orthorhombic In2O3 (Pnma, No. 62) by PET-MAD-S 1.6 (machine-learned potential) -> conventional cell volume 237.8 Å³, number of formula units Z 4
rhombohedral Cd3Zn4Se7 (R3, No. 146) by HSE06 -> conventional cell volume (hexagonal axes) 1071 Å³, number of formula units Z 3, volume per atom 25.49 Å³